r2SCAN+rVV10 predicts that Sc3Ge2SbTe8 in Cm has a net magnetization of 0.0 μ_B/atom.
DD-RSH-CAM gives interstitial H in Mg5SeS4 in I4/mmm a (+/-) thermodynamic transition level above the valence band edge of 3.11 eV and a (+/-) thermodynamic transition level below the conduction band edge of 1.00 eV.
MACE-MPA-0+D3(BJ) (machine-learned potential) predicts that Cd1 Cs1 O4 Rb1 Zn2 in Cm has a mean atomic volume of 17 Å³ per atom.
r2SCAN+rVV10 predicts that MgZn3Te4 in I-42m has an energy above the convex hull of 14 meV per atom, an energy of cohesion of 2.75 eV atom⁻¹, a crystallographic density D_x of 5.16 g/cm^3 and a formation enthalpy with spin-orbit coupling of -0.635 eV atom⁻¹.
PBEsol gives WPtCu in P4/nmm a DOS within ~0.4 eV of E_F of 0.425 states/eV per atom.
PBEsol gives Bi1 Ga1 O3 in Cm a lowest optical phonon frequency at Γ (imaginary shown as negative) of 69.32 cm-1, a one-third of the trace of the high-frequency dielectric tensor of 5.699 and a n_avg (long-wavelength limit, mean over directions) of 2.387.
r2SCAN+rVV10 predicts that K2 Pu1 Se4 U1 in P2/m has a formation energy of -1.7 eV atom⁻¹.
HSE06 predicts that CmPtAs in P6̄m2 has a calculated E_gap of 0.0 eV.
MACE-MPA-0 (machine-learned potential) predicts that Na2CdI4 in Cmmm has a lowest optical phonon frequency at Γ (imaginary shown as negative) of 31.17 cm-1.
r2SCAN gives glassy Fe–P (76 at.% Fe and 24 at.% P) (remark: a learned potential made the glass) a harmonic phonon specific heat at 100 K of 0.249 J/g·K, a harmonic phonon specific heat at 150 K of 0.346 J/g·K, a harmonic phonon specific heat at 200 K of 0.400 J/g·K, a harmonic phonon specific heat at 250 K of 0.431 J/g·K, a harmonic phonon specific heat at 300 K of 0.450 J/g·K and a harmonic phonon specific heat at 400 K of 0.471 J/g·K.
PET-OMAD-S (machine-learned potential) predicts that C6 Hf1 Si2 Ta3 in P3m1 (remark: without LO-TO splitting) has a top zone-centre optical mode of 792 cm-1.
HSE06 predicts that Ce1 Na1 Ni1 Se3 in P2₁/m has a calculated E_g^dir of 0.56 eV.
AM05 predicts that Co2 Pt1 Ti1 in Cmmm has a net magnetization of 0.4 μ_B/atom.
r2SCAN gives Fe1 Mo2 W1 in Cmmm a magnitude of m_s(Fe) with SOC of 2.75 μB.
r2SCAN predicts that SrLaGa4 in P6/mmm has a lanthanum 5d occupation number per atom of 2.0, an occupied La 5d band center relative to the Fermi level of -1.99 eV, a lanthanum 4f occupation number per atom of 0.1, an occupied La 4f band center relative to the Fermi level of -1.41 eV, a gallium 4s occupation number per atom of 1.0 and an occupied Ga 4s band center relative to the Fermi level of -6.57 eV.
r2SCAN predicts that Ga3 Pt4 Si1 Y2 in P4̄m2 has an Y 4d partial density of states at the Fermi level per eV per Y atom of 0.50, a Pt 5d partial density of states at the Fermi level per eV per Pt atom of 0.16, a Ga 4s partial density of states at the Fermi level per eV per Ga atom of 0.027, a Ga 4p partial density of states at the Fermi level per eV per Ga atom of 0.28 and a Si 3p partial density of states at the Fermi level per eV per Si atom of 0.16.
r2SCAN predicts that Al6As5Sb in P3m1 (-3% biaxial strain in the (0001) plane) has a lowest optical phonon frequency at Γ (imaginary shown as negative) of 41.26 cm-1, an average κ_L at 300 K of 44.57 W/m·K, a phonon thermal conductivity κ_ph in the plane normal to c at 300 K of 51.80 W/m·K and an isotopically pure lattice thermal conductivity κ_pure at 300 K, averaged over x, y and z of 44.88 W/m·K.
r2SCAN gives Be2 H6 Mg1 in Ibam an energy above the convex hull of 22 meV per atom, an energy of cohesion of 2.72 eV atom⁻¹ and a crystallographic density D_x of 0.93 g/cm^3.
r2SCAN+U+rVV10 predicts that CsNiInCl6 in P312 has a minimum nickel–chlorine bond distance d_min of 2.42 angstrom, a minimum indium–chlorine bond distance d_min of 2.52 angstrom and a minimum cesium–chlorine bond distance d_min of 3.42 angstrom.
r2SCAN+D3(BJ) gives α-SeO₂ (shear strain of +4.5% between the [110] and [001] directions) an average nearest-neighbor distance of 1.695 angstrom, a d_min(Se–first shell) of 1.639 angstrom and a first-shell Se bond distance (max.) of 1.811 angstrom.
r2SCAN gives phenacite-type Li₂WO₄ (temp. 600 K) a size of cubic forces relative to harmonic forces in per cent for classical thermal motion of 22, a 4ph percentage of the scattering rate of heat-carrying modes of 24 and a wave-like tunneling share of κ_L in percent of 32.
r2SCAN predicts that N3 Sr2 V1 in C2/c has an electron Fröhlich coupling constant of 1.91, a polaron binding energy for electrons of 99 meV, a polaronic electron mass of 1.3 m_e, a hole–LO-phonon Fröhlich coupling α_h of 2.55, a binding energy of the hole polaron of 132 meV and a polaron effective mass m_p* (holes) of 2.8 m_e.
HSE06 predicts that Cl5 Cs1 Cu1 Mn1 in C2/c has a calculated E_g^dir of 1.46 eV.
r2SCAN+U+rVV10 predicts that Au1 Br4 Mn1 in P1̄ has an energy above the convex hull of 80 meV per atom, a crystallographic density D_x of 5.64 g/cm^3 and a formation enthalpy with spin-orbit coupling of -0.618 eV atom⁻¹.